Computed values

| formula | symmetry | case | functional | result |
|---|---|---|---|---|
| C (carbon) | Fd3̄m | substitutional N paired with substitutional O | HSE06 hybrid DFT | total magnetic moment in charge state +1 0 μ_B; total magnetic moment in charge state 0 1 μ_B; total magnetic moment in charge state -1 0 μ_B |
| Ba2RhZn4 | I4/mmm | - | r2SCAN meta-GGA | Ba 5d PDOS at EF (states/eV/Ba atom) 1.23; Rh 4d PDOS at EF (states/eV/Rh atom) 0.22; Zn 3d PDOS at EF (states/eV/Zn atom) 0.007 |
| Ta₃WB₄ | Cm | Imm2 order | SOGGA | calculated E_gap 0.0 eV |
| Ca₂AgZn₃ | Cm | - | r2SCAN meta-GGA | density of states at the Fermi level 0.55 per eV per atom |
| Sc₂BiTe | R3m | - | r²SCAN+rVV10 | ρλ product along the least favorable axis 65.2 ×10⁻¹⁶ Ω m²; spin polarization P of the electric current -14 % |
| C₁₂H₉FOS₂ | P2₁ | - | r²SCAN+rVV10 shifted to the HSE06 gap | RI (long-wavelength limit) 1.89; electronic dielectric constant 3.56; 589 nm refractive index 1.98; zero-frequency electronic birefringence Δn(0) 0.269; optical anisotropy Δn (589 nm) 0.349; constringence 11 |
| rhombohedral RbLuS₂(101̄1) covered by cubic CdTe(110) | - | - | r²SCAN+rVV10 | work of separation 0.402 J/m2; shortest nearest-neighbor distance across the interface 2.56 angstrom; interface dipole Δ 1.71 eV |
| Na2CaHfTe4 | P2/m | - | HISS+SOC | atomic volume 31 Å³/atom |
| Be₂GeSiN₄ | Pmc2₁ | - | r2SCAN meta-GGA | atomic volume 9 Å³/atom |
| SrAcPd₂ | Amm2 | - | r2SCAN meta-GGA | Sr 4d PDOS at EF (states/eV/Sr atom) 0.42; Ac 6d PDOS at EF (states/eV/Ac atom) 0.80; Ac 5f PDOS at EF (states/eV/Ac atom) 0.11; Pd 4d PDOS at EF (states/eV/Pd atom) 0.093 |
| CrPSe₂S₂ | C2/m | - | r²SCAN+rVV10 | mean on-site interatomic force constant (IFC) for Cr 184 N/m; mean on-site interatomic force constant (IFC) for P 321 N/m; mean on-site interatomic force constant (IFC) for Se 143 N/m; mean on-site interatomic force constant (IFC) for S 158 N/m |
| PtCu₂Au | P4/mmm | - | r2SCAN meta-GGA | ωp 6.96 eV; Fermi velocity vF (rms) 9.07 ×10⁵ m/s; λ × ρ0 9.41 ×10⁻¹⁶ Ω m²; lowest free-carrier plasma energy 6.96 eV; maximum Drude plasma frequency 6.97 eV; resistivity–mean free path product along the best axis 8.90 ×10⁻¹⁶ Ω m² |